Computed values

[DFT-PBE] face-centered cubic Au: unit cell volume (4 atoms) = 72.78 Å³
[TPSSh] Tl2SnTe (space group I-42d, tetragonal): unit cell volume = 636.0 Å³, number of atoms in the cell = 16
[r²SCAN+rVV10] CeS2Br2 (space group C2/m): volume of the conventional unit cell = 598.6 Å³, number of formula units Z = 4
[DFT-PBEsol] beta-MoSi2: volume of the unit cell (9 atoms) = 119.2 Å³
[DFT-HSE06] Ba5Ti2N6 (space group P-1, triclinic): conventional cell volume = 519.5 Å³, number of atoms in the cell = 26, volume per atom = 19.98 Å³
[BEEF-vdW] PbMnWO6 (space group P312): cell volume (9 atoms) = 125.7 Å³
[r²SCAN+U] Pb4HfMo3O15 (space group P21): volume of the unit cell = 696.0 Å³, number of atoms in the cell = 46, volume per atom = 15.13 Å³
[rev-vdW-DF2] LiAlO2 (space group P4mm, tetragonal): conventional cell volume = 51.70 Å³, number of formula units Z = 1, volume per atom = 12.93 Å³
[DFT-r2SCAN] Pd7In (space group I4/mmm): volume of the unit cell = 247.8 Å³, number of formula units Z = 2, volume per atom = 15.49 Å³
[DFT-r2SCAN] elpasolite-type K2LiFeF6 (space group Fm-3m, cubic): unit-cell volume = 508.4 Å³, number of formula units Z = 4, volume per atom = 12.71 Å³
[DFT (LDA)] ZrMoSe2Te2 (space group Pm, monoclinic): cell volume (Z = 2) = 282.5 Å³, volume per atom = 23.54 Å³
[BEEF-vdW] Nd3Ga3Ge2O10S3 (space group P-62c, hexagonal): cell volume = 670.3 Å³, number of formula units Z = 2